cubic zinc selenide (110)/tetragonal BST50(100) [perovskite (110)] / r2SCAN+rVV10 with HSE06 band edges / valence offset (film less substrate) 2.72 eV / conduction offset (film less substrate) 1.76 eV
Sr2Ni4InAs3 (P-4m2) / DFT-r2SCAN / states at the Fermi level per eV per atom of its element (Sr 4d) 0.42 / states at the Fermi level per eV per atom of its element (Ni 3d) 0.86 / states at the Fermi level per eV per atom of its element (In 5s) 0.093 / states at the Fermi level per eV per atom of its element (In 5p) 0.40 / states at the Fermi level per eV per atom of its element (As 4s) 0.053 / states at the Fermi level per eV per atom of its element (As 4p) 0.45
yttrium indium zirconium telluride Y₃In₃ZrTe₈ (No. 166), at a temperature of 300 K / r2SCAN+rVV10 / frequency below which heat is carried in 100 nm grains (50%) 38 cm-1 / frequency below which heat is carried in 100 nm grains (90%) 143 cm-1
bismuth telluride Bi₃Te₄ (No. 166), (0001) face / r2SCAN+rVV10 / surface energy 0.2 J/m²
ScGe (Cmcm), +1.6% biaxial strain in the (001) plane, other dimensions held / DFT-r2SCAN / density of states within about 0.2 eV of the Fermi level 0.474 states/eV per atom / mean Fermi velocity 4.734 10⁵ m/s / energy relative to the unstrained cell 7.101 meV/atom / mean in-plane stress, positive in tension 3.520 GPa
MgRuBi intermetallic (No. 129) / DFT-r2SCAN / quadrupole coupling size (Ru) 19.6 MHz / highest NQR line (Ru) 5.88 MHz / field gradient Vzz (Bi) -32.5 ×10²¹ V/m² / field gradient's asymmetry (Bi) 0.00 / quadrupole coupling size (Bi) 332 MHz / highest NQR line (Bi) 55.3 MHz
YMg₂Al₉ intermetallic (No. 166) / DFT-r2SCAN / colour CIELAB (L*) 90 / colour CIELAB (a*) -1 / colour CIELAB (b*) -1 / colour CIELAB (C*) 1
Sc5Ga2As (Amm2) / DFT-r2SCAN / field gradient Vzz (As) 6.77 ×10²¹ V/m² / field gradient's asymmetry (As) 0.27 / quadrupole coupling size (As) 50.9 MHz / highest NQR line (As) 25.8 MHz
Ta₄Se₃S₅ (No. 156), constrained to the Pd₄Se₃S₅ lattice / mBEEF / density of states within about 0.4 eV of the Fermi level 0.616 states/eV per atom
RbCuPdF5 (Imma), (011) surface, ending in half a plane of Cu over RbF2 / DFT-r2SCAN / tensile surface stress averaged over directions 0.2 N/m
Li₃Ag₅Si₄P₈ (No. 3), temperature: 300 / DFT-r2SCAN / lattice thermal conductivity in its best direction at 300 K by the Boltzmann equation in r2SCAN 1.10 W/(m K) / mean lattice thermal conductivity with one isotope of each element at 300 K by the Boltzmann equation in r2SCAN 0.98 W/(m K) / share of the heat-carrying phonons' scattering that is by four-phonon collisions at 300 K by the Boltzmann equation in r2SCAN 24.0 % / free path beyond which half of the heat is carried at 300 K by the Boltzmann equation in r2SCAN 6.7 nm / lattice thermal conductivity along a at 300 K by the Boltzmann equation in r2SCAN 1.10 W/(m K) / lattice thermal conductivity along b at 300 K by the Boltzmann equation in r2SCAN 0.88 W/(m K)
rubidium potassium bromide RbK₅Br₆ (No. 12) / r2SCAN+rVV10 / elastic constant (C46) 7.1 GPa
Lu₂GeBr₂ (No. 166) / r2SCAN+rVV10 / energy above hull 0.0 meV/atom / cohesive energy 4.82 eV/atom / density 7.18 g/cm³
Y₃P₂Se (No. 164) / DFT-r2SCAN / states at the Fermi level per eV per atom of its element (Y 4d) 0.35 / states at the Fermi level per eV per atom of its element (P 3p) 0.047 / states at the Fermi level per eV per atom of its element (Se 4p) 0.046
scheelite-type YVO₄, vacancy on the vanadium sublattice (v_V), optimal growth conditions for forming the defect / r2SCAN with HSE06 band edges / formation energy with Fermi level at valence band top (charge +2) 2.19 eV / formation energy with Fermi level at valence band top (charge +1) 3.81 eV / formation energy with Fermi level at valence band top (charge 0) 5.99 eV / formation energy with Fermi level at valence band top (charge -1) 8.48 eV / formation energy with Fermi level at valence band top (charge -2) 10.97 eV
Bi2InTe4 (R-3m) / PBEsol + spin-orbit coupling / resistivity at 300 K (a) 120 μΩ cm / resistivity at 300 K (c) 96 μΩ cm
strontium zirconium oxide Sr₆ZrO₈ (No. 225) / DFT-r2SCAN / r2SCAN gap without the coupling 4.33 eV
Ba3La2PuTe6 (C2/m) / r2SCAN+rVV10 / site moments (Pu) 5.43 μB
hafnium nickel phosphide Hf₄Ni₃P₈ (No. 115) / DFT-r2SCAN / mean Bader charge (Hf) 1.82 e / mean Bader charge (Ni) -0.06 e / mean Bader charge (P) -0.89 e
V(BF₄)₂ (No. 12) / r2SCAN+U+rVV10 / rms displacement along one axis at 0 K (V) 0.051 Å / rms displacement along one axis at 0 K (B) 0.059 Å / rms displacement along one axis at 0 K (F) 0.068 Å
Nb₅SiB₂ (No. 140) / DFT-r2SCAN / unscreened plasma energy of free electrons 3.11 eV / least unscreened plasma energy over polarisations 2.96 eV / lowest plasmon 21.49 eV / sunlight absorbed by an opaque piece 44 % / daylight through a 10 nm film 21 % / width of hyperbolic range 0.00 eV
erbium iron germanide ErFe₄Ge₂ (No. 58) / DFT-r2SCAN / site moments without 4f moments (Er) -0.10 μB / site moments without 4f moments (Ge) -0.05 μB
MgIr₂Ga₂ intermetallic (No. 127) / DFT-r2SCAN / states at the Fermi level 0.22 per eV per atom
Pb₄PoS₃ (No. 38) / r2SCAN+rVV10 / distance to the next valence band 0.00 eV